Compound & Space group & System & Functional & Remark & Result \\
\hline
MgPdPt2O6 & Cmmm & O vacancy, site 8p at 0.21 0.37 0 & HSE06 & - & transition level above valence band (0/-1) 1.19 eV; transition level below conduction band (0/-1) 0.98 eV; transition level above valence band (-1/-2) 2.00 eV; transition level below conduction band (-1/-2) 0.16 eV \\
ilmenite-type CoTiO$_{3}$ & - & - & PBE0 & - & calculated least direct gap 4.56 eV \\
Sc$_{3}$ZrO$_{6}$ & P2$_{1}$/m & - & r2SCAN & - & plasma frequency 1.95 eV; rms Fermi velocity 5.18 ×10⁵ m/s; resistivity times mean free path 66.6 ×10⁻¹⁶ Ω m²; lowest plasma frequency 0.53 eV; highest plasma frequency 3.28 eV; resistivity times mean free path along best axis 23.6 ×10⁻¹⁶ Ω m² \\
Cr$_{2}$Pu$_{5}$S$_{12}$ & C2/m & - & r2SCAN & - & electron mass (at 12° from [10−1]) 8.7 m_e; electron mass (at 20° from [101]) 14 m_e; electron mass (along b) 18 m_e \\
FrRb$_{2}$Au$_{3}$ & P4/mmm & - & r2SCAN shifted to the HSE06 gap & - & refractive index at long wavelengths 2.50; electronic permittivity 6.24; refractive index at 589 nm 3.13; birefringence at long wavelengths 0.049; birefringence at 589 nm 0.211; onset of direct absorption at 1 per μm 1.94 eV \\
Ca$_{2}$CuN & Cmcm & - & HSE06 & - & calculated band gap 0.00 eV \\
Sr4Bi2O & I4/mmm & (101) surface, ending in half a plane of SrO over Sr, from the bulk band edges & r2SCAN+rVV10 & - & surface ionization energy 2.60 eV \\
Ca$_{4}$Fe$_{9}$O$_{17}$ & P1 & - & r2SCAN+U shifted to the HSE06 gap & - & calculated onset above band gap 1.07 eV; onset of direct absorption at 10 per μm 3.01 eV; direct absorption at 589 nm 3.8 per μm; efficiency of an ideal solar cell 0.5 μm thick by direct absorption 7.3 % \\
Ag$_{4}$S$_{3}$ & I4$_{1}$/amd & - & PBEsol & without LO-TO splitting & top optical phonon 367 cm-1 \\
LiPd$_{3}$Al & Cmcm & - & r2SCAN & - & nearest neighbours (Li–Pd) 2.52 Å; nearest neighbours (Pd–Al) 2.53 Å \\
YTiZr & P3m1 & on the lattice of YScZr & HSE06 & - & calculated band gap 0.00 eV \\
calcium ferrite-type MgAl$_{2}$O$_{4}$ & Pnma & native O interstitial (O$_{\mathrm{i}}$), in the growth that favours it most & r2SCAN with HSE06 band edges & further charges may be stable & formation energy with Fermi level in mid gap 3.53 eV \\
Pd6Ag5Te & Immm & - & r2SCAN & - & electrons per atom (filled shells, Pd 4d) 9.4; band centre from the Fermi level (filled shells, Pd 4d) -2.54 eV; electrons per atom (filled shells, Ag 4d) 9.9; band centre from the Fermi level (filled shells, Ag 4d) -4.37 eV; electrons per atom (filled shells, Te 5s) 1.7; band centre from the Fermi level (filled shells, Te 5s) -12.88 eV \\
Cu2MgO4 & I41/amd & no spin & r2SCAN+U & - & density 4.57 g/cm³ \\
BaPtCuSb$_{2}$ & P4/nmm & - & r2SCAN & - & elastic constant (C11) 114 GPa; elastic constant (C12) 55.1 GPa; elastic constant (C13) 57.5 GPa; elastic constant (C33) 121 GPa; elastic constant (C44) 34.9 GPa; elastic constant (C66) 34.1 GPa \\
YNiGe$_{2}$ & Cmcm & - & r2SCAN & - & resistivity at 300 K of a square wire 8 nm wide in r2SCAN, with any correction for spin-orbit coupling 36.8 μΩ cm; Drude lifetime of the electrons at 300 K in r2SCAN, with any correction for spin-orbit coupling 8.8 fs; phonon-limited resistivity at 77 K by Ziman's formula in r2SCAN, with any correction for spin-orbit coupling 4.44 μΩ cm; plasma energy in r2SCAN, with any correction for spin-orbit coupling 4.62 eV; rise of the phonon-limited resistivity with temperature at 300 K in r2SCAN, with any correction for spin-orbit coupling 0.357 % per K; ratio of the highest to the lowest resistivity by direction in r2SCAN, with any correction for spin-orbit coupling 1.94 \\